AcMn2SnO6 [P1] by r²SCAN+U → hull distance 93 meV per atom, crystallographic density D_x 7.08 g/cm^3, formation energy with SOC -2.404 eV/atom
La2ZnPtO6 [P21/c], Fe on Zn's site by r²SCAN with HSE06 band edges (remark: further charges may be stable) → number of unpaired spins in charge state +1 5, number of unpaired spins in charge state 0 4, number of unpaired spins in charge state -2 2